DFT-r2SCAN run on Heusler Ni2HfGa finished: theoretical E_g = 0.00 eV
r2SCANh run on NaH (Fm-3m) finished: theoretical E_g = 5.02 eV
DFT (LDA) run on FeRh4ZnIn2 (P4/mmm) finished: theoretical E_g = 0.00 eV
DFT-HSE06 run on Tutton salt Rb2Ni(SeO4)2·6H2O finished: theoretical E_g = 5.56 eV
B3LYP run on InGa2AlSb4 (Amm2), -3% biaxial strain in (100), no Poisson relaxation finished: theoretical E_g = 1.23 eV
DFT-HSE06 run on LaPN2 (C2/c) finished: theoretical E_g = 1.82 eV
DFT-HSE06 run on Hg8Cd2SeS5Te4 (Cm), cell parameters taken from Pb8Cd2SeS5Te4 finished: theoretical E_g = 0.00 eV
revTPSS run on WMoS3Se, sheet, +2% in-plane uniaxial strain perpendicular to the shortest lattice vector, other dimensions fixed finished: theoretical E_g = 1.50 eV
DFT-r2SCAN run on Cu8Sn3WSe4S8 (Cm) finished: theoretical E_g = 0.07 eV
DFT-r2SCAN run on TiFe6Sn6 (P6/mmm) finished: theoretical E_g = 0.00 eV
DFT-HSE06 run on CuNiPdO4 (Imma) finished: theoretical E_g = 0.76 eV
DFT-HSE06 run on CdPdIn2Te4 (I-42m) finished: theoretical E_g = 0.00 eV
DFT-r2SCAN run on Ta3CAs (Cmcm) finished: theoretical E_g = 0.00 eV
DFT-HSE06 run on SrZnBr4 (I41/a) finished: theoretical E_g = 4.63 eV
DFT-PBEsol run on Ga3AlN2As2 (Cm), (010) surface, 8.9 Å film finished: theoretical E_g = 0.29 eV
GW (G0W0 from r2SCAN) run on ThSe3 (P21/m) finished: theoretical E_g = 2.56 eV
DFT-HSE06 run on NbCo3NiAg (Cc) finished: theoretical E_g = 0.00 eV
HLE16 run on cubic Na3Sb (Fm-3m) finished: theoretical E_g = 0.95 eV [observed: Na3Sb (hexagonal, Na3As type, P63/mmc): band gap 1.1 eV (n-type)]
DFT-r2SCAN run on FeV2Te4 (C2/m) finished: theoretical E_g = 0.00 eV
DFT-HSE06 run on YInTeS (R3m) finished: theoretical E_g = 1.32 eV
RS-DDH run on ordered Sr0.75Ca0.25O (Pm-3m), uniaxial [001] strain of +1% finished: theoretical E_g = 5.61 eV
DFT-r2SCAN run on Sr2CePuN4 (P2/m) finished: theoretical E_g = 0.65 eV
DFT-HSE06 run on TiSnO4 (I-4m2) finished: theoretical E_g = 4.01 eV
DFT-HSE06 run on Cs2MnI5 (P4/mmm) finished: theoretical E_g = 0.00 eV
DFT-HSE06 run on RbHSeO3 (P-1) finished: theoretical E_g = 5.80 eV
r2SCAN-L run on LaLuCu2O6 (R32) finished: theoretical E_g = 0.00 eV
DFT-HSE06 run on SrSbO2F (P21/m) finished: theoretical E_g = 3.97 eV
HISS run on Ba3Y (P-6m2) finished: theoretical E_g = 0.00 eV
DFT-HSE06 run on K3MoF6 (Fm-3m) finished: theoretical E_g = 3.50 eV
DFT-PBEsol run on Y2WMoGe2C (Cm), uniaxial [001] strain of -3% finished: theoretical E_g = 0.00 eV
DFT-PBEsol run on Ga4Al3In3P4Sb6 (Cm) finished: theoretical E_g = 0.00 eV
DFT-HSE06 run on Li2BaPaF8 (I-4) finished: theoretical E_g = 3.36 eV